Q: What does PBEsol give for Zr₅CTe₃ (space group Pnma)?
A: The conventional cell volume is 788.8 Å³ and the number of atoms in the cell is 36.

Task: estimate the r2SCAN result for LiSrAs (space group P6̄m2).
Answer: volume of the conventional unit cell 215.1 Å³ and number of atoms in the cell 9

Task: estimate the r2SCAN result for Pd₄VMo₇N₆ (space group P6̄m2).
Answer: volume of the conventional unit cell (18 atoms) 209.0 Å³ and volume per atom 11.61 Å³

Q: What does rev-vdW-DF2 give for Hf₃TiO₈ (space group Pmmm)?
A: The volume of the conventional unit cell is 124.3 Å³, the number of atoms in the cell is 12 and the volume per atom is 10.35 Å³.

Task: estimate the r2SCAN result for Zr5BN4 (space group C2/m).
Answer: cell volume V 251.2 Å³ and number of atoms in the cell 20

Q: What does r2SCAN give for Mo₂MnV₂Co (space group C2/m)?
A: The cell volume (Z = 2) is 155.4 Å³ and the volume per atom is 12.95 Å³.

Q: What does PET-MAD-S 1.6+D3(BJ) (machine-learned potential) give for InGaSe₂ (space group R3m)?
A: The unit cell volume (hexagonal axes, 12 atoms) is 320.9 Å³.

Task: estimate the LDA result for Ru₂NS (space group Pmm2).
Answer: unit cell volume 47.05 Å³ and number of atoms in the cell 4

Task: estimate the HSE06 result for CsKCd₂As₂ (space group P3̄m1).
Answer: volume of the conventional unit cell 197.2 Å³ and number of formula units Z 1

Q: What does MACE-MPA-0 (machine-learned potential) give for Sr2HfZrO6 (space group P4/mbm)?
A: The conventional cell volume (20 atoms) is 283.6 Å³ and the volume per atom is 14.18 Å³.

Task: estimate the HSE12s result for GdTaO4 (space group P2/c).
Answer: conventional cell volume 150.5 Å³, number of formula units Z 2 and volume per atom 12.54 Å³

Q: What does SevenNet-0 (machine-learned potential) give for Cd4SeTe3 (space group P4/mmm)?
A: The conventional cell volume is 222.3 Å³ and the number of atoms in the cell is 8.

Q: What does LDA give for Si₃CGe₂ (space group I4̄m2)?
A: The volume of the unit cell (Z = 2) is 198.9 Å³.

Q: What does PET-OMat-S (machine-learned potential) give for Eu₃PBi (space group P6̄m2)?
A: The unit cell volume (5 atoms) is 199.8 Å³.

Task: estimate the HSE06 result for CdSnTeO6 (space group P312).
Answer: cell volume V 116.5 Å³ and number of atoms in the cell 9

Task: estimate the PBEsol result for LaLuGa2O6 (space group I-42m).
Answer: unit-cell volume (20 atoms) 222.7 Å³